As on the shared Ge/Si sublattice at the interface of NiSi0.5Ge0.5(010) with Si0.5Ge0.5(001), sheet concentration of 1.62×10¹⁴ atoms/cm² by hybrid DFT (HSE06) (remark: a nearly equal site gives another shift; an idealized interface; the same calculation in r2SCAN failed its lab check) => Schottky barrier height change for electrons relative to the clean interface -0.19 eV
S substituting for N at the HfN(111)/GaN(0001) interface, sheet concentration of 2.85×10¹⁴ atoms/cm² by hybrid DFT (HSE06) (remark: carriers limit the shift; includes band bending; a lone dopant may differ; an idealized interface; the same calculation in r2SCAN failed its lab check on Si and Ge) => Schottky barrier height change for electrons relative to the clean interface -0.19 eV
Sb_Si substitutional impurity at the Er3Si5(0001)∥Si(111) interface, sheet concentration of 1.3×10¹⁴ atoms/cm² by hybrid DFT (HSE06) (remark: a coarse k-mesh; a lone dopant may differ; an idealized interface; the same calculation in r2SCAN failed its lab check) => Schottky barrier height change for electrons relative to the clean interface -0.07 eV
Si impurity on a mixed (Ga,In) site at the interface between TiN(001) and In0.5Ga0.5As(001), sheet concentration of 1.44×10¹⁴ atoms/cm² by DFT (r2SCAN) (remark: a nearly equal site gives another shift; the Fermi level reaches a band edge; an idealized interface; this method failed its lab check on Si and Ge) => Schottky barrier height change for electrons relative to the clean interface -0.01 eV